CaZrGeO5 (C2/c, #15)
functional: the Bethe-Salpeter equation (on r²SCAN's bands)
lowest singlet exciton binding energy from the Bethe–Salpeter equation: 0.710 eV
E(first bright exciton) − E(S_1): 0.000 meV
offset above S_1 of the lowest singlet exciton that is not optically dark: 0.000 meV
total oscillator strength per unit volume of the lowest-energy bright exciton: 0.15 per nm³
first bright exciton's oscillator strength in its most strongly absorbed polarisation: 0.5 per nm³
E(S_1) − E(T_1): 96.6 meV